r²SCAN+rVV10 run on GePtS3Se (space group No. 6) finished: unit cell volume = 121.0 Å³, number of atoms in the cell = 6
DFT-HSE06 run on Ti4IrNiAl6 (space group No. 44) finished: volume of the conventional unit cell (Z = 2) = 357.3 Å³
DFT-PBE run on KZn4Sb3 (space group P-6m2) finished: unit cell volume (8 atoms) = 221.7 Å³
DFT-r2SCAN run on Sr2Ag3Zn2 (space group No. 12) finished: conventional cell volume (Z = 2) = 331.0 Å³, volume per atom = 23.64 Å³
DFT (LDA) run on CaPN (space group No. 11) finished: volume of the conventional unit cell (6 atoms) = 95.14 Å³, volume per atom = 15.86 Å³
DFT-r2SCAN run on LaFeCN (space group No. 129) finished: unit cell volume (Z = 2) = 97.41 Å³
SevenNet-l3i5 (machine-learned potential) run on CsK3Au2BiSb (space group No. 6) (remark: doubtful: it relaxed to a cell whose proportions differ from the given one's by over 8%) finished: unit cell volume = 309.3 Å³, number of formula units Z = 1
DFT-PBEsol run on Ca4TeSeF4 (space group No. 65) (remark: doubtful: it relaxed to a cell whose proportions differ from the given one's by over 8%) finished: cell volume = 362.5 Å³, number of atoms in the cell = 20
DFT-PBE run on B2 HfIr finished: cell volume V (Z = 1) = 35.50 Å³, volume per atom = 17.75 Å³
PET-OMAD-S (machine-learned potential) run on TaW5 (space group No. 12) finished: volume of the unit cell = 191.8 Å³, number of formula units Z = 2
DFT-r2SCAN run on ZnGa5Bi (space group No. 123) finished: unit cell volume (7 atoms) = 142.3 Å³
DFT-PBEsol run on Mg3Ir2Ag (space group No. 123) finished: unit cell volume (6 atoms) = 93.06 Å³